## B6 Na2 O11 Zn1 (space group C2/c)
r2SCAN results
unit cell volume: 838.4 Å³
number of atoms in the cell: 80

## Br8 Li2 Pu1 Sr1 (space group P-1)
r2SCAN+rVV10 results
unit-cell volume: 380.2 Å³
number of atoms in the cell: 12